formula & symmetry & method & result \\
\hline
Heusler YPd2Bi & - & r²SCAN & mean Bader basin volume V_Bader of Y 14.7 Å3; mean Bader basin volume V_Bader of Pd 21.2 Å3; mean Bader basin volume V_Bader of Bi 24.8 Å3 \\
monoclinic RhGeTe & P21, #4 & r²SCAN & mean Bader basin volume V_Bader of Rh 18.0 Å3; mean Bader basin volume V_Bader of Ge 17.7 Å3; mean Bader basin volume V_Bader of Te 24.7 Å3 \\
ZnC4O4·2H2O & C2/c & r²SCAN & mean Bader basin volume V_Bader of Zn 9.0 Å3; mean Bader basin volume V_Bader of H 1.9 Å3; mean Bader basin volume V_Bader of C 8.8 Å3; mean Bader basin volume V_Bader of O 16.1 Å3 \\
triclinic C16H20CoN14 & P-1, #2 & r²SCAN+rVV10 & mean Bader basin volume V_Bader of Co 9.5 Å3; mean Bader basin volume V_Bader of C 7.4 Å3; mean Bader basin volume V_Bader of N 15.4 Å3; mean Bader basin volume V_Bader of H 5.3 Å3 \\
tetragonal Mg2MoRh5B2 & P4/mbm, #127 & r²SCAN & mean Bader basin volume V_Bader of Mg 5.4 Å3; mean Bader basin volume V_Bader of Mo 14.1 Å3; mean Bader basin volume V_Bader of Rh 18.4 Å3; mean Bader basin volume V_Bader of B 7.3 Å3 \\
meridianiite-type MgCrO4·11H2O & - & r²SCAN+rVV10 & mean Bader basin volume V_Bader of Mg 4.6 Å3; mean Bader basin volume V_Bader of Cr 7.4 Å3; mean Bader basin volume V_Bader of O 19.1 Å3; mean Bader basin volume V_Bader of H 1.8 Å3 \\
monoclinic PdCuGa6 & C2/m, #12 & r²SCAN & mean Bader basin volume V_Bader of Pd 18.2 Å3; mean Bader basin volume V_Bader of Cu 13.2 Å3; mean Bader basin volume V_Bader of Ga 17.2 Å3 \\
monoclinic La2GaSi2 & C2/m, #12 & r²SCAN & mean Bader basin volume V_Bader of La 23.8 Å3; mean Bader basin volume V_Bader of Ga 21.1 Å3; mean Bader basin volume V_Bader of Si 26.4 Å3 \\
trigonal CsSnVBr6 & P312, #149 & r²SCAN+U+rVV10 & mean Bader basin volume V_Bader of Cs 39.5 Å3; mean Bader basin volume V_Bader of Sn 19.5 Å3; mean Bader basin volume V_Bader of V 11.6 Å3; mean Bader basin volume V_Bader of Br 38.6 Å3 \\
RuAuZn & P4/nmm & r²SCAN & mean Bader basin volume V_Bader of Ru 14.8 Å3; mean Bader basin volume V_Bader of Au 18.4 Å3; mean Bader basin volume V_Bader of Zn 11.6 Å3 \\
hexagonal LaNi6Si4 & P-6m2, #187 & r²SCAN & mean Bader basin volume V_Bader of La 18.5 Å3; mean Bader basin volume V_Bader of Ni 12.2 Å3; mean Bader basin volume V_Bader of Si 12.8 Å3 \\
Ca2InAlSe5 & Cmc21 & r²SCAN+rVV10 & mean Bader basin volume V_Bader of Ca 14.4 Å3; mean Bader basin volume V_Bader of In 16.7 Å3; mean Bader basin volume V_Bader of Al 5.9 Å3; mean Bader basin volume V_Bader of Se 33.5 Å3 \\
LaFe2SiP & I4mm & r²SCAN & mean Bader basin volume V_Bader of La 20.4 Å3; mean Bader basin volume V_Bader of Fe 12.7 Å3; mean Bader basin volume V_Bader of Si 18.1 Å3; mean Bader basin volume V_Bader of P 19.3 Å3 \\
V4Mn2Fe3 & P-3m1 & r²SCAN & mean Bader basin volume V_Bader of V 11.1 Å3; mean Bader basin volume V_Bader of Mn 14.2 Å3; mean Bader basin volume V_Bader of Fe 14.3 Å3 \\
monoclinic AuNb4P2S20 & C2/c, #15 & r²SCAN+rVV10 & mean Bader basin volume V_Bader of Au 28.8 Å3; mean Bader basin volume V_Bader of Nb 12.0 Å3; mean Bader basin volume V_Bader of P 9.6 Å3; mean Bader basin volume V_Bader of S 25.4 Å3 \\
CaY3Pd12 & P4/mmm & r²SCAN & mean Bader basin volume V_Bader of Ca 11.5 Å3; mean Bader basin volume V_Bader of Y 13.1 Å3; mean Bader basin volume V_Bader of Pd 18.6 Å3 \\
tetragonal Ba2SeS & I41/amd, #141 & r²SCAN+rVV10 & mean Bader basin volume V_Bader of Ba 28.2 Å3; mean Bader basin volume V_Bader of Se 42.4 Å3; mean Bader basin volume V_Bader of S 38.7 Å3 \\
MgAg6Sn & P4/mmm & r²SCAN & mean Bader basin volume V_Bader of Mg 6.3 Å3; mean Bader basin volume V_Bader of Ag 19.7 Å3; mean Bader basin volume V_Bader of Sn 20.2 Å3 \\
In4CrCl6 & P4/mnc & r²SCAN+U+rVV10 & mean Bader basin volume V_Bader of In 27.5 Å3; mean Bader basin volume V_Bader of Cr 11.2 Å3; mean Bader basin volume V_Bader of Cl 29.1 Å3 \\
orthorhombic RbLaZnSe3 & Cmcm, #63 & r²SCAN+rVV10 & mean Bader basin volume V_Bader of Rb 28.7 Å3; mean Bader basin volume V_Bader of La 21.6 Å3; mean Bader basin volume V_Bader of Zn 15.0 Å3; mean Bader basin volume V_Bader of Se 39.0 Å3 \\
tetragonal CsAg2Hg2F7 & I4/mmm, #139 & r²SCAN & mean Bader basin volume V_Bader of Cs 34.9 Å3; mean Bader basin volume V_Bader of Ag 18.8 Å3; mean Bader basin volume V_Bader of Hg 18.0 Å3; mean Bader basin volume V_Bader of F 14.8 Å3 \\
monoclinic Ca3Cu2Ga4 & C2/m, #12 & r²SCAN & mean Bader basin volume V_Bader of Ca 14.5 Å3; mean Bader basin volume V_Bader of Cu 20.5 Å3; mean Bader basin volume V_Bader of Ga 25.7 Å3 \\
triclinic C13H11NO & P-1, #2 & r²SCAN+rVV10 & mean Bader basin volume V_Bader of C 10.3 Å3; mean Bader basin volume V_Bader of H 5.7 Å3; mean Bader basin volume V_Bader of O 18.0 Å3; mean Bader basin volume V_Bader of N 13.7 Å3 \\
orthorhombic Sr2ZrO4 & Pbam, #55 & r²SCAN & mean Bader basin volume V_Bader of Sr 16.4 Å3; mean Bader basin volume V_Bader of Zr 10.5 Å3; mean Bader basin volume V_Bader of O 15.4 Å3 \\